Computed values

[the Boltzmann equation for a metal (r2SCAN, scaled by Ziman's formula, with PBEsol's spin-orbit correction)] Bi5 Cs1 Ti3 (space group P6/mmm, No. 191), spin-orbit: if heavy: phonon-limited resistivity at 77 K from the Ziman formula (r2SCAN, including any spin-orbit correction) = 8.24 μΩ-cm
[the Boltzmann equation for a metal (r2SCAN, scaled by Ziman's formula, with PBEsol's spin-orbit correction)] As1 Sc4 Te3 (space group Cmmm, No. 65): phonon-limited resistivity at 77 K from the Ziman formula (r2SCAN, including any spin-orbit correction) = 7.33 μΩ-cm
[the Boltzmann equation for a metal (r2SCAN, scaled by Ziman's formula, with PBEsol's spin-orbit correction)] As1 Si1 Ta1 (space group P4/nmm, No. 129), spin-orbit: if heavy: phonon-limited resistivity at 77 K from the Ziman formula (r2SCAN, including any spin-orbit correction) = 8.28 μΩ-cm
[the Boltzmann equation for a metal (r2SCAN, scaled by Ziman's formula, with PBEsol's spin-orbit correction)] Cu1 Mg2 Pt1 (space group Fm3̄m, No. 225), spin-orbit: if heavy: phonon-limited resistivity at 77 K from the Ziman formula (r2SCAN, including any spin-orbit correction) = 1.34 μΩ-cm